MgHgCd$_2$Se$_4$ in #121 by r2SCAN+rVV10 => bulk modulus 53 GPa
rhombohedral YOF(0001) on cubic BAs(110) by r2SCAN+rVV10 => work of separation 0.657 J/m², shortest distance across 1.46 Å, interface dipole -1.60 eV
CuAlTiSe$_4$ in #82 by PBEsol (remark: without LO-TO splitting) => highest zone-center phonon frequency 345 cm⁻¹
TaV2N in C2/m by PET-OMat-S (machine-learned potential) => volume 12.5 Å³ per atom
Sr2UCdO6 in Fm-3m by PBEsol+U => lowest optical phonon at the zone centre (negative if imaginary) -207.6 cm⁻¹
CrTi2HfC2N2 in Cm, Cm order with 42% unlike pairs by PBEsol => formation energy -1.15 eV per atom
Mn$_6$Ga$_5$ in #12 by r2SCAN => mean Bader basin volume (Mn) 13.1 Å³, mean Bader basin volume (Ga) 16.9 Å³
La$_4$SiAsS$_2$ in #10 by r2SCAN+rVV10 => wavelength (dip in reflectance) 600 nm, reflectance (dip in reflectance) 27 %
C12H19NNiSi in P-1 by r2SCAN+rVV10 => shear modulus 5.8 GPa, Young's modulus 14.8 GPa, Poisson ratio 0.27, density 1.41 g/cm³, hydrostatic bulk modulus 10.8 GPa, universal anisotropy index 1.2
TaRhIrPt in #47 by r2SCAN => interband ε2 (0.5 eV) 8.6, interband ε2 (0.75 eV) 23, interband ε2 (1 eV) 40, interband ε2 (1.25 eV) 34, interband ε2 (1.5 eV) 24, interband ε2 (2 eV) 31
Li2ThWN4 in Pc by r2SCAN => electronic permittivity by r2SCAN 5.80
Zn2TeSe in Cm, Se on Zn's site, site 2a at 0.24 0 0.75, in the growth that favours it most by r2SCAN+rVV10 with HSE06 band edges => formation energy with Fermi level at valence band top (charge +2) 2.14 eV, formation energy with Fermi level at valence band top (charge +1) 2.09 eV, formation energy with Fermi level at valence band top (charge 0) 2.48 eV, formation energy with Fermi level at valence band top (charge -1) 3.88 eV, formation energy with Fermi level at valence band top (charge -2) 5.30 eV